Simulation summary

Formula; Symmetry; Case; Functional; Remark; Result
fluorite-type nickel disilicide (311) surface; -; 19.5 Å slab; HSE06; -; calculated E_gap 0.00 eV
Co5Si9P; I-4; spin-orbit: if heavy; r2SCAN; -; "ρph(300 K) along the best-conducting direction (r2SCAN, SOC-corrected where applicable) 10.26 μΩ cm; ratio of worst-direction to best-direction resistivity in r2SCAN, after any SOC correction 1.00; r2SCAN Ziman electron-phonon resistivity at 77 K, SOC-corrected where applicable 0.88 μΩ cm; (1/ρ)(dρ/dT) of the phonon-limited resistivity at 300 K in r2SCAN with any SOC correction 0.419 % per K; r2SCAN Drude scattering time τ of electrons at 300 K, including any SOC correction 14.3 fs; Drude plasma energy at the r2SCAN level, with any correction for the spin-orbit interaction 5.78 eV"
NaYSSe; R3m; -; MACE-MPA-0 (machine-learned potential); -; B0 38 GPa
Cr3Fe; R-3m; (0001) surface, 5.6 Å film; PBEsol; doubtful; magnetization M 0.50 μB/atom
ordered AgSn0.5Ge0.5S2; Pmn21; antisite Ge on the Sn sublattice (GeSn), in the growth environment that most promotes this defect; r²SCAN with HSE06 band edges; -; "formation energy (charge 0, Fermi level at VBM) 0.30 eV; formation energy (charge -1, Fermi level at VBM) 2.50 eV; formation energy (charge -2, Fermi level at VBM) 3.96 eV"
ordered Au2Sn0.5Si0.5Bi2; Pm; -; PBEsol+D3; -; mean density of states in a window of roughly ±0.4 eV centred on EF 0.443 states/eV per atom
SnGaPd6; P4/mmm; -; r2SCAN; -; "C11 203 GPa; C12 152 GPa; C13 158 GPa; C33 200 GPa; C44 72.8 GPa; C66 67.9 GPa"
In2O5P; P-1; S on the O site (SO), 2i, frac. coords. 0.26 0.99 0.04, growth conditions minimizing the defect's E_form; r²SCAN with HSE06 band edges; -; energy of defect formation with the Fermi level at the gap centre 1.34 eV
InAgCa3; Cmcm; -; r2SCAN; -; "C44 23.2 GPa; C55 10.7 GPa; C66 24.5 GPa"
CoPt(100) grown on aluminum phosphide (110); -; -; r²SCAN+rVV10; -; "closest atomic contact across the interface 2.27 Å; interface dipole barrier -0.28 eV"
Ba3GeTe4; P4/mmm; -; PBEsol; -; "photon energy at which the absorption coefficient reaches 10 μm⁻¹ 1.258 eV; R at 589 nm 26.22 %; n(589 nm) 2.679; k at 589 nm 0.995; n(193 nm) 1.416; lowest zone-centre optic mode frequency (negative when imaginary) -128.2 1/cm"
Al2YN3; Cmc21; p-type conduction; r²SCAN + spin-orbit coupling; -; "thermopower at 900 K for a doping level of 1e+18 cm⁻³ 762 μV/K; thermopower at 900 K for a doping level of 1e+19 cm⁻³ 564 μV/K; thermopower at 900 K for a doping level of 1e+20 cm⁻³ 369 μV/K; thermopower at 900 K for a doping level of 1e+21 cm⁻³ 195 μV/K"
zinc-blende indium phosphide; -; -; G₀W₀@r²SCAN; -; "hole complexity factor (G0W0) 2.1; minimum directional hole effective mass (G₀W₀) 0.54 m₀; one-shot GW effective mass of holes in the heaviest direction 0.54 m₀; assured hole complexity factor (G0W0) 2.1; assured hole DOS mass mdh from single-shot GW 0.89 m₀"
L21 Ni2MgSb (110) surface; -; Ni2MgSb-terminated, with Ni2MgSb beneath; r2SCAN; -; "Mg surface-atom displacement along the outward normal, referenced to the slab center 0.21 Å; Ni surface-atom displacement along the outward normal, referenced to the slab center -0.22 Å; Sb surface-atom displacement along the outward normal, referenced to the slab center 0.14 Å"
Te2O3F2; P-1; +1% biaxial strain in the (001) plane; PET-MAD-S 1.6+D3(BJ) (machine-learned potential); without LO-TO splitting; highest phonon wavenumber at q = 0 (without LO–TO splitting) 733 1/cm
SrPd5(10-10)/AlInAs2(100) [zincblende (110)]; -; -; r²SCAN+rVV10 with HSE06 band edges; this method failed a lab check: a barrier's change between two metals on one substrate; "φBn 0.663 eV; φBp 0.735 eV"
Ni5Se4O12Br2; P-1; for T = 300 K; r²SCAN+U; -; "cubic anharmonic force as a percentage of the harmonic force at classical thermal displacements 15; 100 × τ_4ph⁻¹/τ_total⁻¹ for heat-carrying modes 12; percentage contribution of tunneling to thermal conductivity 13"
Sn3As2Te2S4; R-3m; holes; r²SCAN + spin-orbit coupling; The undoped crystal's own electrons and holes change the coefficient by 10 μV/K or more up to 10¹⁸ per cm³ at 300 K, up to 10¹⁹ at 600 K and up to 10²⁰ at 900 K, and the second set's often at heavier doping and lower temperature too. Those values hang on the gap, and on giving electrons and holes the same relaxation time. r2SCAN usually makes a gap too narrow. HSE06 gives these bands a gap of 0.18 eV; "thermopower at 900 K for a doping level of 1e+18 cm⁻³ 63 μV/K; thermopower at 900 K for a doping level of 1e+19 cm⁻³ 87 μV/K; thermopower at 900 K for a doping level of 1e+20 cm⁻³ 190 μV/K"
Zr2N2Se; P63/mmc; Fe on Zr's site; r²SCAN with HSE06 band edges; further charges may be stable; "(0/-) defect level above the top of the valence band 0.22 eV; (0/-) defect level below the bottom of the conduction band 0.94 eV"
ordered Sn0.1Ge0.9; Cm; P on the Ge site (PGe) (site 4 of 5), 1/27 substitution; HSE06; -; mean density of states in a window of roughly ±0.4 eV centred on EF 0.166 states/eV per atom
AgCu2GeF8; P-1; -; r2SCAN; -; volume per atom 12.9 Å³ per atom
InBa3Cl3F6; P63/m; -; r²SCAN + spin-orbit coupling; -; "spin-splitting energy ΔE (VB) 0.00 meV; coefficient α of the SOC-induced valence-band spin splitting 0.00 eV Å; spin-splitting energy ΔE (CB) 0.00 meV; spin-splitting strength α in the conduction band 0.00 eV Å"
LaBiO3; R-3; -; r2SCAN; -; calculated E_gap 3.33 eV
H_i at the CoSi2(110)/Si(110) interface; -; 0.8×10¹⁴ cm⁻²; r2SCAN; "an idealized interface; this method failed its lab check"; n-type SBH modulation by the interfacial dopant, relative to the undoped contact 0.04 eV
Cd2Zn3S2Se3; R3m; -; r2SCAN; -; lowest zone-centre optic mode frequency (negative when imaginary) 29.39 1/cm
zirconium molybdate phosphate; Pbcn; -; r2SCAN; -; "mean vibrational wavenumber of the Zr sublattice 230 1/cm; mean vibrational wavenumber of the Mo sublattice 310 1/cm; mean vibrational wavenumber of the P sublattice 655 1/cm; mean vibrational wavenumber of the O sublattice 474 1/cm"
Ni3PdPt2; P3m1; -; PBEsol; without LO-TO splitting; highest phonon wavenumber at q = 0 (without LO–TO splitting) 282 1/cm
interface between W3Cd and silica; -; -; r²SCAN with HSE06 band edges; "a learned potential made the glass; doubtful"; φBp 5.334 eV
ZnTi4N3; P63/mmc; -; r2SCAN; -; "interband ε2 at 0.5 eV 65; interband ε2 at 0.75 eV 55; interband ε2 at 1 eV 48; interband ε2 at 1.25 eV 31; interband ε2 at 1.5 eV 23; interband ε2 at 2 eV 24"
MoZr; P4/nmm; -; r2SCAN; -; "interband ε2 at 3 eV 20; interband ε2 at 5 eV 11"
Ag6YMg; C2/m; neutral vacant Ag site (VAg) (next to 8 Ag, 1 Mg and 3 Y), 32-site supercell, all Δμ = 0 relative to the elemental phases; r2SCAN; -; formation energy 0.75 eV
Ni2EuSi2N; I4/mmm; -; r2SCAN; -; density of states at the Fermi level 0.36 per eV per atom